Simulation summary

crystal & method & remark & result \\
\hline
zirconium diboride (11-20) on top of ferroelectric orthorhombic zirconia(100) & r2SCAN+rVV10 with HSE06 band edges & this method failed a lab check: a barrier's change between two metals on one substrate & Schottky barrier to the conduction band 1.51 eV; Schottky barrier to the valence band 4.00 eV \\
YGe3(010) on top of indium nitride (10-10) & r2SCAN+rVV10 with HSE06 band edges & this method failed a lab check: a barrier's change between two metals on one substrate & Schottky barrier to the conduction band -0.68 eV; Schottky barrier to the valence band 1.37 eV \\
P63/m Nb3S4(10-10) on Cmc21 Si2N2O(110) & r2SCAN+rVV10 with HSE06 band edges & this method failed a lab check: a barrier's change between two metals on one substrate & Schottky barrier to the conduction band 4.02 eV; Schottky barrier to the valence band 2.63 eV \\
P63/mmc NiSb(10-10) on Pnma NdBO3(100) & r2SCAN+rVV10 with HSE06 band edges & this method failed a lab check: a barrier's change between two metals on one substrate; 4f levels left out & Schottky barrier to the conduction band 2.75 eV; Schottky barrier to the valence band 3.67 eV \\
Zr-terminated calcium zirconate (010) with a cobalt(0001) overlayer & r2SCAN+rVV10 with HSE06 band edges & - & Schottky barrier to the conduction band 2.33 eV \\
MoRh3 on ZnO(10-10) & r2SCAN with HSE06 band edges & this method failed its lab check & Schottky barrier to the conduction band 0.03 eV; Schottky barrier to the valence band 2.47 eV \\
vanadium nitride (100) on top of magnesium iodide (0001) & r2SCAN+rVV10 with HSE06 band edges & this method failed a lab check: a barrier's change between two metals on one substrate & Schottky barrier to the conduction band 1.10 eV; Schottky barrier to the valence band 3.04 eV \\
silicon ditelluride (0001) on top of indium germanate (010) & r2SCAN+rVV10 with HSE06 band edges & this method failed a lab check: a barrier's change between two metals on one substrate & Schottky barrier to the conduction band 1.34 eV; Schottky barrier to the valence band 2.54 eV \\
W(110) on ZrO2(001) (baddeleyite structure) & r2SCAN+rVV10 with HSE06 band edges & - & Schottky barrier to the conduction band 1.15 eV \\
lithium fluoride (001) with a calcium(111) overlayer & r2SCAN+rVV10 with HSE06 band edges & - & Schottky barrier to the conduction band 3.94 eV \\
R-3m PtCoO2(0001) on Aea2 Si2CN4(100) & r2SCAN+rVV10 with HSE06 band edges & this method failed a lab check: a barrier's change between two metals on one substrate & Schottky barrier to the conduction band 3.34 eV; Schottky barrier to the valence band 2.43 eV \\
Cr5B3(112) on top of lanthanum niobate (110) & r2SCAN+rVV10 with HSE06 band edges & this method failed a lab check: a barrier's change between two metals on one substrate & Schottky barrier to the conduction band 0.92 eV; Schottky barrier to the valence band 4.34 eV \\
hexagonal carbon(0001) on top of silicon disulfide (100) & r2SCAN+rVV10 with HSE06 band edges & this method failed a lab check: a barrier's change between two metals on one substrate & Schottky barrier to the conduction band 1.20 eV; Schottky barrier to the valence band 2.68 eV \\
TaN on InGaAs2(110) & r2SCAN with HSE06 band edges & this method failed a lab check: a barrier's change between two contacts on one III–V crystal; this method failed a lab check: a barrier's change between two nitrides or other such compounds on Si or Ge & Schottky barrier to the conduction band 0.0935 eV; Schottky barrier to the valence band 0.425 eV \\
Fm-3m Au(111) on P63/mmc WS2(0001) & r2SCAN+rVV10 with HSE06 band edges & this method failed a lab check: a barrier's change between two metals on one substrate & Schottky barrier to the conduction band 0.80 eV; Schottky barrier to the valence band 0.70 eV \\
PtIn2 on ZnO(0001) & r2SCAN with HSE06 band edges & this method failed its lab check & Schottky barrier to the conduction band -0.47 eV; Schottky barrier to the valence band 2.97 eV \\